First-principles data

Within r²SCAN+rVV10, Pt3Zn [P4/mmm] is found to have a unit-cell volume (4 atoms) of 58.25 Å³.
Within r2SCAN, F2 O2 Pb1 Rb2 [Pbam, no. 55] is found to have a unit-cell volume (14 atoms) of 264.2 Å³.
Within r2SCAN, F9 Ga1 Sc2 [P-3m1, no. 164] is found to have a unit-cell volume (Z = 1) of 185.0 Å³.
C5 W3 Zr3 [Cm, no. 8] was studied in PBEsol, where its unit-cell volume (Z = 2) equals 268.9 Å³ and its volume per atom equals 12.22 Å³.
Within PET-OMAD-S (machine-learned potential), Hg1 Li2 Se4 Si1 [Aem2, no. 39] is found to have a unit-cell volume of 764.5 Å³ and a number of atoms in the cell of 32.
Within HSE12s+SOC, Mg4 Pd1 Sn1 [I422, no. 97] is found to have a unit-cell volume of 255.2 Å³ and a number of atoms in the cell of 12.
Within LDA, Mg3 Se1 Te2 [P3m1, no. 156] is found to have a unit-cell volume of 183.3 Å³, a number of atoms in the cell of 6 and a volume per atom of 30.56 Å³.
MgSnZn2O4 [C2/m] was studied in PBE, where its unit-cell volume equals 196.4 Å³, its number of formula units Z equals 2 and its volume per atom equals 12.28 Å³.
Within PET-MAD-S 1.6 (machine-learned potential), silver tin diselenide [R-3m, no. 166] is found to have a unit-cell volume (hexagonal axes, 12 atoms) of 277.9 Å³ and a volume per atom of 23.16 Å³.
Within PET-OMAD-S (machine-learned potential), Ge1 Hf1 Pd1 [P4/nmm, no. 129] is found to have a unit-cell volume (Z = 2) of 105.9 Å³.
Within r2SCAN, Ge2 Mn6 Rb1 [P4/mmm, no. 123] is found to have a unit-cell volume (Z = 1) of 188.5 Å³.
C1 Cr1 K2 O7 P1 [P21/m, no. 11] was studied in r²SCAN+U, where its unit-cell volume equals 348.5 Å³ and its number of formula units Z equals 2.
Within MACE-MPA-0 (machine-learned potential), anhydrite (calcium sulphate) [Cmcm, no. 63] is found to have a unit-cell volume (Z = 4) of 316.5 Å³.
Nb5Bi [Cmmm] was studied in PET-OMat-S (machine-learned potential), where its unit-cell volume (12 atoms) equals 231.5 Å³.
Within r2SCAN, B3 H1 O5 [P21, no. 4] is found to have a unit-cell volume (Z = 2) of 124.0 Å³.
H1 Te2 V1 [R3m, no. 160] was studied in rVV10, where its unit-cell volume (hexagonal axes, Z = 3) equals 233.0 Å³.